First-principles data

ZrMo₂O₇ in No. 15
functional: r2SCAN+rVV10
energy of formation: -2.6 eV per atom